r2SCAN run on NiCu4Ga (C2/m) finished: energy above the hull (EAH) = 48 meV per atom, atomization energy per atom = 3.93 eV/atom, Fermi-level density of states = 0.39 per eV per atom, unrenormalised electronic heat capacity coefficient = 5.52 mJ/(mol K²), volumetric mass density = 9.09 g/cm3